{"compound": "Cs2AuCuSe2", "space_group": "C2/m", "method": "HSE06 hybrid DFT", "minimum nearest-neighbour distance [Å]": 2.290}
{"compound": "Sc6Te2Se", "space_group": "C2/m, #12", "method": "r2SCAN meta-GGA", "minimum nearest-neighbour distance [Å]": 2.620}
{"compound": "Mn3Ga2Al2", "space_group": "C2/m", "method": "r2SCAN meta-GGA", "minimum nearest-neighbour distance [Å]": 2.605}
{"compound": "GaLa3Si", "space_group": "P2_1/m, #11", "method": "DFT (PBEsol)", "minimum nearest-neighbour distance [Å]": 2.555}
{"compound": "CaIn3Bi2", "space_group": "C2/c", "method": "DFT (PBEsol)", "minimum nearest-neighbour distance [Å]": 3.083}